We ran DFT (r2SCAN) on PdZn2In [P6_3/mmc, no. 194] and found that its distance to the convex hull is 131 meV/atom, its cohesive energy is 2.61 eV atom⁻¹, its total DOS at the Fermi energy is 0.24 per eV per atom, its γ_band is 2.28 mJ/(mol K²) and its crystallographic density D_x is 8.47 g/cc. When W2Cr3Fe [R-3m] is calculated with DFT (r2SCAN), the distance to the convex hull is 228 meV/atom, the cohesive energy is 4.95 eV atom⁻¹, the total DOS at the Fermi energy is 0.92 per eV per atom, the γ_band is 12.96 mJ/(mol K²), the crystallographic density D_x is 12.49 g/cc and the formation energy per atom including spin-orbit coupling is 0.233 eV atom⁻¹. We ran DFT (r2SCAN) on MgZr6In [P4/mmm, no. 123] and found that its distance to the convex hull is 24 meV/atom, its cohesive energy is 4.91 eV atom⁻¹, its total DOS at the Fermi energy is 0.92 per eV per atom, its γ_band is 17.28 mJ/(mol K²) and its crystallographic density D_x is 6.37 g/cc. We ran r²SCAN+rVV10 on Ba3AuBi3 [Imm2, no. 44] and found that its distance to the convex hull is 114 meV/atom, its cohesive energy is 3.50 eV atom⁻¹, its total DOS at the Fermi energy is 0.13 per eV per atom, its γ_band is 2.10 mJ/(mol K²), its crystallographic density D_x is 7.71 g/cc and its formation energy per atom including spin-orbit coupling is -0.908 eV atom⁻¹. When Ca2Ni2GeSi [P4mm, no. 99] is calculated with DFT (r2SCAN), the distance to the convex hull is 68 meV/atom, the cohesive energy is 4.24 eV atom⁻¹, the total DOS at the Fermi energy is 0.67 per eV per atom, the γ_band is 9.42 mJ/(mol K²) and the crystallographic density D_x is 4.41 g/cc. When CoRhTe4 [P2_1/c, no. 14] is calculated with DFT (r2SCAN), the distance to the convex hull is 13 meV/atom, the cohesive energy is 3.51 eV atom⁻¹, the total DOS at the Fermi energy is 0.18 per eV per atom, the γ_band is 2.64 mJ/(mol K²), the crystallographic density D_x is 8.24 g/cc and the formation energy per atom including spin-orbit coupling is -0.296 eV atom⁻¹. We ran DFT (r2SCAN) on kappa-phase Zr9Mo4Co and found that its distance to the convex hull is 6 meV/atom, its cohesive energy is 5.70 eV atom⁻¹, its total DOS at the Fermi energy is 0.91 per eV per atom, its γ_band is 30.0 mJ/(mol K²) and its crystallographic density D_x is 7.46 g/cc. When Pd5Ag4Au [P4/mmm, no. 123] is calculated with DFT (r2SCAN), the distance to the convex hull is 20 meV/atom, the cohesive energy is 3.61 eV atom⁻¹, the total DOS at the Fermi energy is 0.39 per eV per atom, the γ_band is 9.1 mJ/(mol K²), the crystallographic density D_x is 12.03 g/cc and the formation energy per atom including spin-orbit coupling is -0.070 eV atom⁻¹. When half-Heusler MnAuSb is calculated with DFT (r2SCAN), the distance to the convex hull is 115 meV/atom, the cohesive energy is 3.18 eV atom⁻¹, the total DOS at the Fermi energy is 0.33 per eV per atom, the γ_band is 2.37 mJ/(mol K²), the crystallographic density D_x is 9.76 g/cc and the formation energy per atom including spin-orbit coupling is -0.111 eV atom⁻¹. We ran DFT (r2SCAN) on Zr4As3 [I-43d, no. 220] and found that its distance to the convex hull is 62 meV/atom, its cohesive energy is 5.66 eV atom⁻¹, its total DOS at the Fermi energy is 0.62 per eV per atom, its γ_band is 10.22 mJ/(mol K²) and its crystallographic density D_x is 7.20 g/cc. We ran DFT (r2SCAN) on Li3Pd3Zn2 [R3m, no. 160] and found that its distance to the convex hull is 7 meV/atom, its cohesive energy is 2.99 eV atom⁻¹, its total DOS at the Fermi energy is 0.33 per eV per atom, its γ_band is 6.24 mJ/(mol K²) and its crystallographic density D_x is 7.20 g/cc. When Ca8Sn2Ge [C2/m, no. 12] is calculated with DFT (r2SCAN), the distance to the convex hull is 93 meV/atom, the cohesive energy is 2.98 eV atom⁻¹, the total DOS at the Fermi energy is 0.51 per eV per atom, the γ_band is 13.1 mJ/(mol K²), the crystallographic density D_x is 2.93 g/cc and the formation energy per atom including spin-orbit coupling is -0.523 eV atom⁻¹. When Ba2Au5In3 [Ibam, no. 72] is calculated with DFT (r2SCAN), the distance to the convex hull is 24 meV/atom, the cohesive energy is 3.47 eV atom⁻¹, the total DOS at the Fermi energy is 0.41 per eV per atom, the γ_band is 9.6 mJ/(mol K²), the crystallographic density D_x is 10.31 g/cc and the formation energy per atom including spin-orbit coupling is -0.629 eV atom⁻¹. We ran DFT (r2SCAN) on ScIr7 [Fm-3m] and found that its distance to the convex hull is 0.0 meV/atom, its cohesive energy is 7.13 eV atom⁻¹, its total DOS at the Fermi energy is 0.62 per eV per atom, its γ_band is 11.76 mJ/(mol K²), its crystallographic density D_x is 19.86 g/cc and its formation energy per atom including spin-orbit coupling is -0.386 eV atom⁻¹. When La2Ru2In [Immm, no. 71] is calculated with DFT (r2SCAN), the distance to the convex hull is 73 meV/atom, the cohesive energy is 4.90 eV atom⁻¹, the total DOS at the Fermi energy is 0.87 per eV per atom, the γ_band is 10.25 mJ/(mol K²) and the crystallographic density D_x is 8.34 g/cc. We ran DFT (r2SCAN) on Ba2MgAu4Sn3 [P-4m2, no. 115] and found that its distance to the convex hull is 13 meV/atom, its cohesive energy is 3.60 eV atom⁻¹, its total DOS at the Fermi energy is 0.39 per eV per atom, its γ_band is 9.3 mJ/(mol K²), its crystallographic density D_x is 9.25 g/cc and its formation energy per atom including spin-orbit coupling is -0.681 eV atom⁻¹.